Computed values

Q: What does r2SCAN give for Y5Ni2Bi (I4/mcm)?
A: The directionally averaged linear thermal expansion coefficient αL at 100 K is 13.4 10⁻⁶/K, the directionally averaged linear thermal expansion coefficient αL at 200 K is 15.4 10⁻⁶/K, the directionally averaged linear thermal expansion coefficient αL at 400 K is 16.2 10⁻⁶/K, the directionally averaged linear thermal expansion coefficient αL at 500 K is 16.5 10⁻⁶/K and the directionally averaged linear thermal expansion coefficient αL at 700 K is 16.8 10⁻⁶/K.

Q: What does r2SCAN+rVV10 give for CdAs2 (cadmium diarsenide) (No. 98)?
A: The directionally averaged linear thermal expansion coefficient αL at 100 K is 5.4 10⁻⁶/K, the directionally averaged linear thermal expansion coefficient αL at 200 K is 7.6 10⁻⁶/K, the directionally averaged linear thermal expansion coefficient αL at 300 K is 8.2 10⁻⁶/K, the directionally averaged linear thermal expansion coefficient αL at 400 K is 8.4 10⁻⁶/K, the directionally averaged linear thermal expansion coefficient αL at 500 K is 8.5 10⁻⁶/K and the directionally averaged linear thermal expansion coefficient αL at 700 K is 8.6 10⁻⁶/K.